Computed values

Calculations on InLa6Sb [P4/mmm] with r2SCAN yield a magnetic moment of 0.13 μB/atom.